## Ba2CaWO6 (I4/m), electrons
r2SCAN with spin–orbit coupling results
Seebeck coefficient at 300 K (doping 1e+18 per cm³): -589 μV/K
Seebeck coefficient at 300 K (doping 1e+19 per cm³): -392 μV/K
Seebeck coefficient at 300 K (doping 1e+20 per cm³): -207 μV/K
Seebeck coefficient at 300 K (doping 1e+21 per cm³): -72 μV/K

## Ba2PmMoO6 (C2/m)
r2SCAN+U results
remark: 4f levels left out
energy above hull: 0.0 meV/atom
density: 6.55 g/cm³
net moment without 4f moments: 0.00 μB per formula unit

## orthorhombic ordered Cd₀.₇₅Hg₀.₂₅Te (Pmm2)
Stillinger-Weber (force field) results
volume: 33.9 Å³ per atom

## orthorhombic FeMn₃ (Immm)
r2SCAN results
log moment slope with log volume: 1.22
hydrostatic bulk modulus: 95.2 GPa

## RaSr2(PO4)2 (R-3m)
r2SCAN results
computed band gap: 6.06 eV

## monoclinic Al₆P₅Sb(100) slab (C2), 5.9 Å thick film
PBEsol results
work function: 5.27 eV

## tetragonal CPb₂Sc₄ (I4/mmm)
HSE06 results
volume: 21.5 Å³ per atom

## monoclinic CuF₅In (C2/c)
r2SCAN results
gap slope with pressure: -11.3 meV/GPa
computed gap slope with log volume: 0.84 eV
computed least direct gap slope with log volume: 0.76 eV
log moment slope with log volume: 0.03
hydrostatic bulk modulus: 74.7 GPa

## trigonal HfLi₆N₆Ti₂ (P3̄)
r2SCAN results
nearest neighbours (Li–N): 1.97 Å
nearest neighbours (Ti–N): 1.98 Å
nearest neighbours (Hf–N): 2.19 Å

## tetragonal As₂PtSr₄ (I4̄2d), temperature: 300
r2SCAN results
lattice thermal conductivity in its best direction at 300 K by the Boltzmann equation in r2SCAN: 1.20 W/(m K)
mean lattice thermal conductivity with one isotope of each element at 300 K by the Boltzmann equation in r2SCAN: 1.07 W/(m K)
share of the heat-carrying phonons' scattering that is by four-phonon collisions at 300 K by the Boltzmann equation in r2SCAN: 10.2 %
free path beyond which half of the heat is carried at 300 K by the Boltzmann equation in r2SCAN: 5.6 nm
lattice thermal conductivity along a at 300 K by the Boltzmann equation in r2SCAN: 1.00 W/(m K)
lattice thermal conductivity along b at 300 K by the Boltzmann equation in r2SCAN: 1.00 W/(m K)

## Tb3Au5Zn (Cmcm)
r2SCAN results
states at Fermi level with spin-orbit coupling: 0.56 per eV per atom

## monoclinic Po₂RbTi (C2/c)
r2SCAN+rVV10 results
energy of formation: -0.78 eV per atom

## tetragonal ordered AlSb₀.₅P₀.₅ (I4̄2d), free carriers (electrons)
HSE06 with spin–orbit coupling results
Seebeck coefficient at 300 K (doping 1e+18 per cm³): -450 μV/K
Seebeck coefficient at 300 K (doping 1e+19 per cm³): -261 μV/K
Seebeck coefficient at 300 K (doping 1e+20 per cm³): -104 μV/K
Seebeck coefficient at 300 K (doping 1e+21 per cm³): -29 μV/K

## MnZrTe4 (P2/m)
r2SCAN+rVV10 results
quadrupole coupling size (Zr): 13.0 MHz
highest NQR line (Zr): 3.49 MHz

## rhombohedral O₆SbYZn₂ (R3)
r2SCAN results
density: 6.24 g/cm³
cohesive energy: 4.79 eV/atom

## TlAgSe2 (P-31m)
optB88-vdW results
energy of formation: 0.09 eV per atom

## triclinic Bi₂La₄O₉ (P1), interstitial Bi, in the growth limit that most favours this defect
r2SCAN with HSE06 band edges results
remark: further charges may be stable
formation energy with Fermi level in mid gap: 1.00 eV

## hexagonal ScTi₂Zr₃ (P6̄2m)
r2SCAN results
mean Bader charge (Sc): 1.17 e
mean Bader charge (Zr): -0.31 e
mean Bader charge (Ti): -0.12 e

## monoclinic ordered Ga₀.₂₅Al₀.₇₅As₀.₇₅Sb₀.₂₅ (Cm), (100) biaxial strain, ε∥ = -1.5%, ε⊥ = 0
HSE06 results
mean distance to the nearest neighbour: 2.459 Å
shortest distance from Al to its first shell of neighbours: 2.440 Å
longest distance from Al to its first shell of neighbours: 2.629 Å

## MgAl2Se4, Cd substituting for Al in a sheet, 1 in 8
HSE06 results
computed widest gap near the Fermi level: 2.041 eV
computed gap between filled and empty levels: 0.000 eV

## hexagonal ClRhS (P6₃mc)
HSE06 results
computed least direct gap: 2.84 eV

## tetragonal AuMgSe₄Zn₂ (I4̄2m), +2.4% (001) biaxial strain
r2SCAN results
density of states within about 0.2 eV of the Fermi level: 0.680 states/eV per atom
energy relative to the unstrained cell: 4.232 meV/atom
mean in-plane stress, positive in tension: 1.059 GPa

## hexagonal C₂Hf₃NbSi₂ (P6̄m2)
LDA results
remark: doubtful: it includes the strain energy of another functional's geometry
energy of formation: -0.83 eV per atom

## XA-type CoFe₂Si
revTPSS results
density of states within about 0.2 eV of the Fermi level: 0.342 states/eV per atom
mean Fermi velocity: 4.580 10⁵ m/s
spin polarisation near the Fermi level: 68.50 %
largest spin moment on one atom: 2.626 μB